First-principles data

We ran r2SCAN with HSE06 band edges on the Mg<sub>Tm</sub> defect in double perovskite NbTmBa<sub>2</sub>O<sub>6</sub> (remark: further charges may be stable) and found that its unpaired electron count excluding 4f shells at charge +2 is 1 and its unpaired electron count excluding 4f shells at charge -1 is 0.00. We ran r2SCAN with HSE06 band edges on the Sm<sub>Hf</sub> defect in Hf<sub>3</sub>SiO<sub>8</sub> (space group I-42m) (crystallographic site 2a located at 0, 0, 0) and found that its unpaired electron count excluding 4f shells at charge +1 is 0.00, its unpaired electron count excluding 4f shells at charge 0 is 1 and its unpaired electron count excluding 4f shells at charge -1 is 0.00. We ran r2SCAN with HSE06 band edges on the Dy<sub>Ba</sub> defect in rhombohedral TiBaO<sub>3</sub> (remark: further charges may be stable) and found that its unpaired electron count excluding 4f shells at charge +1 is 0.00 and its unpaired electron count excluding 4f shells at charge 0 is 1. When Nd on Sr's site in SrMgSbF (space group P4/nmm) is calculated with r2SCAN with HSE06 band edges (remark: further charges may be stable), the unpaired electron count excluding 4f shells at charge +1 is 0.00 and the unpaired electron count excluding 4f shells at charge 0 is 1. When Tm on Ce's site in ceria (CeO2) (space group Fm-3m) is calculated with r2SCAN with HSE06 band edges (remark: further charges may be stable), the unpaired electron count excluding 4f shells at charge +2 is 1, the unpaired electron count excluding 4f shells at charge +1 is 0.00 and the unpaired electron count excluding 4f shells at charge -1 is 0.00. When the Sm<sub>Ca</sub> defect in Ba<sub>2</sub>CaPd<sub>3</sub>O<sub>6</sub> (barium calcium palladium oxide) (space group Fmmm) is calculated with r2SCAN with HSE06 band edges (remark: further charges may be stable), the unpaired electron count excluding 4f shells at charge +1 is 0.00 and the unpaired electron count excluding 4f shells at charge 0 is 1.